First-principles data

Compound & Symmetry & Case & Functional & Remark & Result \\
\hline
rhombohedral ordered Cd$_{0.5}$Zn$_{0.5}$Se$_{0.5}$S$_{0.5}$ & R3m & - & r2SCAN & - & lattice thermal conductivity along a at 300 K by the Boltzmann equation in r2SCAN 10.66 W/(m K); lattice thermal conductivity along b at 300 K by the Boltzmann equation in r2SCAN 10.66 W/(m K); lattice thermal conductivity along c at 300 K by the Boltzmann equation in r2SCAN 9.57 W/(m K); free path beyond which half of the heat is carried at 300 K by the Boltzmann equation in r2SCAN 95.8 nm; mean lattice thermal conductivity with one isotope of each element at 300 K by the Boltzmann equation in r2SCAN 10.71 W/(m K); share of the heat-carrying phonons' scattering that is by four-phonon collisions at 300 K by the Boltzmann equation in r2SCAN 20.2 % \\
Na4CrO4 & P-1 & - & r²SCAN+U & - & energy above hull 0.0 meV/atom; density 2.85 g/cm³ \\
hexagonal Mg$_3$AuGa$_3$Ge$_2$ & P$\bar{6}$2m & - & MACE-MPA-0 (machine-learned potential) & - & lowest optical phonon at the zone centre (negative if imaginary) 50.89 cm⁻¹ \\
trigonal LuAl$_4$C$_3$N & P3m1 & - & HSE06 & - & calculated band gap 1.18 eV \\
monoclinic Tc$_3$Se$_4$I & P2$_1$/c & O replacing I & HSE06 & further charges may be stable & transition level above valence band (0/-1) 0.67 eV; transition level below conduction band (0/-1) 0.78 eV \\
orthorhombic CuMgPtO$_4$ & Imma & - & r²SCAN+U & - & Curie Weiss temperature 11 K \\
SnAsI5 & P-1 & - & r²SCAN+rVV10 & - & nearest neighbours (As–I) 2.59 Å; nearest neighbours (Sn–I) 2.95 Å \\
hexagonal Tb$_3$FeAlS$_7$ & P6$_3$ & - & r2SCAN & - & rms displacement along one axis at 298 K (Tb) 0.093 Å; rms displacement along one axis at 298 K (Fe) 0.107 Å; rms displacement along one axis at 298 K (Al) 0.088 Å; rms displacement along one axis at 298 K (S) 0.090 Å \\